intermetallic SrMg8Ga4 (space group I4/mmm) / DFT (r2SCAN) / energy above the convex hull 45 meV/atom / cohesive energy 2.25 eV per atom / density of states at the Fermi level 0.33 per eV per atom / band value of the electronic specific heat coefficient 10.0 mJ/(mol K²) / mass density 3.36 g/cc
intermetallic Nb2Cr3Mo (space group R-3m) / PBEsol+DMFT / Sommerfeld parameter γ 23.604 mJ/(mol K²)
CoSbS2 (space group R-3m) / DFT (r2SCAN) / energy above the convex hull 56 meV/atom / cohesive energy 3.64 eV per atom / density of states at the Fermi level 0.16 per eV per atom / band value of the electronic specific heat coefficient 1.48 mJ/(mol K²) / mass density 5.37 g/cc / SOC-corrected formation energy -0.344 eV per atom
barium silver scandium telluride BaAgScTe3 (space group P2_1/m) / r2SCAN+rVV10 / vibrational contribution to the entropy at 50 K 48.6 J/(mol K) / vibrational contribution to the entropy at 100 K 119.4 J/(mol K) / vibrational contribution to the entropy at 200 K 211.8 J/(mol K) / vibrational contribution to the entropy at 298 K 268.8 J/(mol K) / vibrational contribution to the entropy at 600 K 372.0 J/(mol K) / vibrational contribution to the entropy at 1000 K 448.2 J/(mol K)
intermetallic Fe2PdPt9 (space group P4/mmm) / DFT (r2SCAN) / energy above the convex hull 0.0 meV/atom / cohesive energy 5.61 eV per atom / density of states at the Fermi level 0.73 per eV per atom / band value of the electronic specific heat coefficient 20.8 mJ/(mol K²) / mass density 18.42 g/cc / SOC-corrected formation energy -0.212 eV per atom
LaPtSb (space group P3m1) / r2SCAN+rVV10 / energy above the convex hull 14 meV/atom / cohesive energy 5.69 eV per atom / density of states at the Fermi level 0.41 per eV per atom / band value of the electronic specific heat coefficient 2.88 mJ/(mol K²) / mass density 9.99 g/cc / SOC-corrected formation energy -1.290 eV per atom
calcium platinum copper boride CaPt6CuB2 (space group P6/mmm) / DFT (r2SCAN) / energy above the convex hull 48 meV/atom / cohesive energy 5.78 eV per atom / density of states at the Fermi level 0.30 per eV per atom / band value of the electronic specific heat coefficient 7.0 mJ/(mol K²) / mass density 14.74 g/cc / SOC-corrected formation energy -0.505 eV per atom
C14H14CoN2O8 (space group P-1) / r2SCAN+rVV10 / vibrational contribution to the entropy at 50 K 35 J/(mol K) / vibrational contribution to the entropy at 100 K 113 J/(mol K) / vibrational contribution to the entropy at 200 K 261 J/(mol K) / vibrational contribution to the entropy at 298 K 394 J/(mol K) / vibrational contribution to the entropy at 600 K 753 J/(mol K) / vibrational contribution to the entropy at 1000 K 1112 J/(mol K)
intermetallic Ca2ScZrBi4 (space group P2/m) / r2SCAN+rVV10 / energy above the convex hull 16 meV/atom / cohesive energy 3.90 eV per atom / density of states at the Fermi level 0.26 per eV per atom / band value of the electronic specific heat coefficient 4.96 mJ/(mol K²) / mass density 7.33 g/cc / SOC-corrected formation energy -0.807 eV per atom
intermetallic Zr3Co2Pd (space group P4/mmm) / DFT (r2SCAN) / energy above the convex hull 32 meV/atom / cohesive energy 5.51 eV per atom / density of states at the Fermi level 0.68 per eV per atom / band value of the electronic specific heat coefficient 9.60 mJ/(mol K²) / mass density 8.01 g/cc
Sc3P2Se (space group I4/mmm) / DFT (r2SCAN) / energy above the convex hull 36 meV/atom / cohesive energy 5.35 eV per atom / density of states at the Fermi level 0.27 per eV per atom / band value of the electronic specific heat coefficient 3.84 mJ/(mol K²) / mass density 3.96 g/cc
intermetallic La3Fe4Sn13 (space group Pm-3n), double counting: fixed, bands: r2scan, kelvin: 600 / r2SCAN+DMFT at 600 K with a fixed double counting / minimum of the magnetic-ion character at the VBM and at the CBM (DMFT, 0 if gapless or if the gap is set by a wide band) 0.00 % / electronic heat capacity coefficient by DMFT 52 mJ/(mol K²)
intermetallic Ca5YPd6 (space group Cmmm) / DFT (r2SCAN) / energy above the convex hull 1 meV/atom / cohesive energy 3.98 eV per atom / density of states at the Fermi level 0.26 per eV per atom / band value of the electronic specific heat coefficient 7.4 mJ/(mol K²) / mass density 5.96 g/cc
intermetallic Zr2TiNi (space group P4/mmm) / PBEsol+DMFT / Sommerfeld parameter γ 10.192 mJ/(mol K²)
1T-lithium vanadium disulfide (LiVS2) / DFT (r2SCAN) / energy above the convex hull 0.0 meV/atom / cohesive energy 4.41 eV per atom / density of states at the Fermi level 0.11 per eV per atom / band value of the electronic specific heat coefficient 1.04 mJ/(mol K²) / mass density 3.21 g/cc
intermetallic Nb2V3Mo3 (space group Immm) / DFT (r2SCAN) / energy above the convex hull 54 meV/atom / cohesive energy 5.54 eV per atom / density of states at the Fermi level 0.88 per eV per atom / band value of the electronic specific heat coefficient 16.56 mJ/(mol K²) / mass density 8.54 g/cc
intermetallic Ta2Fe (space group P-3m1), under an applied pressure of 2.5 GPa / PBEsol+DMFT / Sommerfeld parameter γ 6.099 mJ/(mol K²)
scandium rhodium copper boride Sc2Rh4Cu2B (space group I4/mmm) / PBEsol+DMFT / Sommerfeld parameter γ 5.562 mJ/(mol K²)
Ni4Cu5 (space group I4/mmm) / DFT (r2SCAN) / energy above the convex hull 44 meV/atom / cohesive energy 4.19 eV per atom / density of states at the Fermi level 0.59 per eV per atom / band value of the electronic specific heat coefficient 12.51 mJ/(mol K²) / mass density 9.28 g/cc
intermetallic SrNb (space group P-3m1) / PET-OMat, harmonic, at constant volume, on a structure that the potential relaxed and DFT didn't / harmonic vibrational heat capacity at T = 298 K using a machine-learning force field (MLFF) 48.6 J/(mol K)
lanthanum copper gallium silicide La2Cu4GaSi3 (space group P-4m2) / DFT (r2SCAN) / energy above the convex hull 26 meV/atom / cohesive energy 4.59 eV per atom / density of states at the Fermi level 0.35 per eV per atom / band value of the electronic specific heat coefficient 8.3 mJ/(mol K²) / mass density 6.59 g/cc
ordered Ga0.875Al0.125P (space group F-43m) / DFT (r2SCAN) / vibrational contribution to the entropy at 50 K 3.8 J/(mol K) / vibrational contribution to the entropy at 100 K 13.6 J/(mol K) / vibrational contribution to the entropy at 200 K 33.8 J/(mol K) / vibrational contribution to the entropy at 298 K 49.8 J/(mol K) / vibrational contribution to the entropy at 600 K 82.0 J/(mol K) / vibrational contribution to the entropy at 1000 K 106.8 J/(mol K)
CaY3Cu4 (space group R-3m) / DFT (r2SCAN) / energy above the convex hull 51 meV/atom / cohesive energy 3.92 eV per atom / density of states at the Fermi level 0.58 per eV per atom / band value of the electronic specific heat coefficient 10.96 mJ/(mol K²) / mass density 5.56 g/cc
lanthanum cobalt germanide LaCo2Ge2 (space group I4/mmm) / DFT (r2SCAN) / energy above the convex hull 0.0 meV/atom / cohesive energy 4.77 eV per atom / density of states at the Fermi level 0.64 per eV per atom / band value of the electronic specific heat coefficient 7.55 mJ/(mol K²) / mass density 7.70 g/cc